Simulation summary

1. MoO6W in P21/c: r²SCAN shifted to the HSE06 gap RI at 589 nm (vibration direction 26° from a) 3.51, n (λ = 589 nm, E at 61° to c) 3.52, index of refraction along b at a wavelength of 589 nm 3.56
2. Pt3Al in Pm-3m, -0.8% biaxial strain in the (110) plane: DFT-LDA lowest optical phonon frequency at Γ (imaginary shown as negative) 105.8 cm⁻¹
3. GeRuTm in Pnma: r2SCAN meta-GGA average interband dielectric loss factor ε″ over the 800–2500 nm band 26
4. F4LiTl3 in Pmn21: r²SCAN shifted to the HSE06 gap static refractive index n(0) 1.94, electronic dielectric constant 3.77, n at 589 nm 2.02, zero-frequency electronic birefringence Δn(0) 0.012, Δn(589 nm) 0.019, reciprocal dispersive power 17
5. Ag2BaP2Sr in P-3m1, temperature: 600 K: r²SCAN+rVV10 50% thermal conductivity accumulation frequency at 100 nm grain size 65 cm⁻¹, 90% thermal conductivity accumulation frequency at 100 nm grain size 124 cm⁻¹
6. amorphous Hf54Al46 oxynitride with 50% N: r²SCAN+rVV10 (remark: a learned potential made the glass) k_min(300 K) in the Cahill-Pohl model 1.1 W/(m·K), high-T Cahill-Watson-Pohl minimum thermal conductivity 1.2 W/(m·K), vL 5.67 km/s, vT 2.98 km/s
7. Bi5Ca3Pd6 in Immm: r2SCAN meta-GGA density 9.37 g/cm^3, formation energy ΔEcp relative to the most competing phases 26 meV atom⁻¹, cohesive energy (E_coh) 3.61 eV per atom, DOS at EF 0.42 per eV per atom
8. orthorhombic copper germanium selenide in Imm2: vdW-DF electronic density of states near the Fermi level (within about 0.4 eV) 0.198 states/eV per atom
9. Br4Cu2LiRb in I222: PET-OMAD-S (machine-learned potential) lowest optical phonon frequency at Γ (imaginary shown as negative) 26.60 cm⁻¹
10. Heusler AlHfPd2: OFR2 average volume per atom 16.0 Å^3/atom
11. Cu2Ga2Se3Te in C2, (11-1)-oriented surface, top layer CuGaTeSe, then Cu, from the bulk band edges: r2SCAN meta-GGA conduction band minimum below the vacuum level 4.34 eV
12. Cl6NpSn in R-3: HSE06 hybrid DFT calculated smallest direct band-gap energy Eg,dir 2.54 eV